Simulation summary

r2SCAN meta-GGA run on PrMgNi4 (space group F-43m) finished: cell volume (24 atoms) = 351.6 Å³
MS0 run on HfZr3O8 (space group Pmm2) finished: cell volume = 251.0 Å³, number of formula units Z = 1
r2SCAN meta-GGA run on Mg2Zn3Ge4P9 (space group C2) finished: cell volume (36 atoms) = 749.2 Å³
r2SCAN meta-GGA run on Cu3AuF8 (space group P-1) finished: cell volume = 160.6 Å³, number of formula units Z = 1, volume per atom = 13.38 Å³
r2SCAN meta-GGA run on In2S (space group C2/m) finished: cell volume (Z = 4) = 313.2 Å³
DFT-LDA run on HgB2C8N8 (space group P-3m1) finished: cell volume = 296.0 Å³, number of atoms in the cell = 19, volume per atom = 15.58 Å³
BEEF-vdW run on Cr3W2 (space group C2/m) finished: cell volume = 271.7 Å³, number of atoms in the cell = 20
DFT (PBEsol) run on Fe3Co3Cd2C2 (space group P4mm) finished: cell volume (10 atoms) = 109.9 Å³
r²SCAN+rVV10 run on NaBeInCl4 (space group P21/m) finished: cell volume (Z = 2) = 332.6 Å³
r2SCAN meta-GGA run on YbZnF4 (space group P21/c) finished: cell volume = 301.7 Å³, number of formula units Z = 4
LAK run on natalyite (NaVSi2O6) finished: cell volume = 430.8 Å³, number of formula units Z = 4
r²SCAN+rVV10 run on Ba5PtAs2O (space group Cmc21) finished: cell volume (Z = 4) = 1157 Å³
r2SCAN meta-GGA run on SiHS (space group I41) finished: cell volume = 540.5 Å³, number of formula units Z = 8
PBE+D3(BJ) run on VSeTe (space group R3m) finished: cell volume (hexagonal axes) = 193.3 Å³, number of formula units Z = 3
vdW-DF run on La2NiSn (space group R3m) finished: cell volume (hexagonal axes) = 335.8 Å³, number of formula units Z = 3
EAM (force field) run on ordered TaW0.5Mo0.5Al6 (space group Pmmm) finished: cell volume = 269.2 Å³, number of atoms in the cell = 16, volume per atom = 16.82 Å³